DFT results

Q: What does DFT (PBEsol) give for CaRh₂GaSi (I4mm)?
A: The cell volume (Z = 2) is 170.6 Å³.